{"formula": "TcMo₁₇S₃₆", "sg": "Amm2", "xc": "HSE06+D3", "unit cell volume [Å³]": 1795, "number of formula units Z": 2, "volume per atom [Å³]": 16.62}